Calculated properties

Crystal & Space group & Method & Result \\
\hline
CoNi3Si4 & R3 & MACE-MPA-0 (machine-learned potential) & conventional cell volume (hexagonal axes, Z = 3) 265.2 Å³ \\
LaAuSb & P6$_{3}$mc, No. 186 & rSCAN & unit-cell volume 163.9 Å³; number of formula units Z 2 \\
AlB2As3 & P3m1 & PBEsol & volume of the conventional unit cell (6 atoms) 99.13 Å³; volume per atom 16.52 Å³ \\
CaMn$_{8}$Fe$_{15}$O$_{32}$ & P$\bar{1}$, No. 2 & r2SCAN+U & unit cell volume 625.0 Å³; number of atoms in the cell 56 \\
K$_{6}$BiSbO$_{8}$ & P2, No. 3 & PBE & unit cell volume (Z = 1) 280.7 Å³ \\
MgCu2SnTeSe3 & Cm & SOGGA11-X & volume of the conventional unit cell 419.7 Å³; number of atoms in the cell 16; volume per atom 26.23 Å³ \\
Ti6Pb2O & P-3m1 & r2SCAN & unit cell volume (9 atoms) 149.5 Å³; volume per atom 16.61 Å³ \\
Si7Ge & P-43m & LDA & unit cell volume 158.5 Å³; number of atoms in the cell 8 \\
NaO & C2/m & PBEsol & cell volume V 109.4 Å³; number of atoms in the cell 8 \\
FrCuF3 & C2/c & HSE06 & cell volume (Z = 4) 404.0 Å³ \\
Rb$_{2}$SnH$_{5}$F & I4mm, No. 107 & PET-OMat-S (machine-learned potential) & unit cell volume (Z = 2) 333.1 Å³ \\
IrNiCu$_{4}$Ag & Cm, No. 8 & HSE06 & volume of the unit cell (Z = 2) 180.5 Å³ \\
YBiIn2O6 & P3 & r2SCAN+rVV10 & cell volume V (30 atoms) 431.1 Å³ \\
CsRbAgBiCl$_{6}$ & F$\bar{4}$3m, No. 216 & r2SCAN & conventional cell volume 1249 Å³; number of formula units Z 4; volume per atom 31.22 Å³ \\
La2PdPtIn2Ga4 & C222 & HSE06 & unit cell volume (20 atoms) 420.3 Å³; volume per atom 21.01 Å³ \\
Na2MgHf(PO4)2(SO4) & Cc & PBE0 & unit-cell volume 1004 Å³; number of atoms in the cell 76; volume per atom 13.21 Å³ \\
Pb$_{2}$ZrTiO$_{6}$ (PZT 50/50) & P4/mmm, No. 123 & MACE-MPA-0 (machine-learned potential) & unit cell volume 137.8 Å³; number of atoms in the cell 10 \\
Co$_{2}$C (dicobalt carbide) & Pnnm, No. 58 & PET-MAD-S 1.6 (machine-learned potential) & volume of the conventional unit cell 53.23 Å³; number of atoms in the cell 6 \\
spinel zinc rhodium oxide & - & r2SCAN & cell volume V 618.8 Å³; number of atoms in the cell 56 \\
IrPtSi2 & Pmm2 & PBE & cell volume 171.5 Å³; number of formula units Z 3 \\
Cu$_{3}$PTe$_{4}$ & I$\bar{4}$2m, No. 121 & PBEsol & cell volume V 400.5 Å³; number of formula units Z 2 \\
Al$_{2}$Cu & P$\bar{3}$m1, No. 164 & PET-OMat-S (machine-learned potential) & cell volume (Z = 1) 43.96 Å³; volume per atom 14.65 Å³ \\
Al$_{3}$P$_{2}$As & P3m1, No. 156 & PBE & unit cell volume 130.7 Å³; number of atoms in the cell 6 \\
Y$_{2}$ZrRh$_{3}$ & P$\bar{3}$m1, No. 164 & r2SCAN+SOC & cell volume 115.1 Å³; number of formula units Z 1 \\